DFT results

| formula | symmetry | method | energy above hull [meV/atom] | cohesive energy [eV/atom] | density [g/cm³] |
|---|---|---|---|---|---|
| Cu₂CdGeSe₂S₂ | Fmm2 | DFT-r2SCAN | 16 | 3.43 | 5.19 |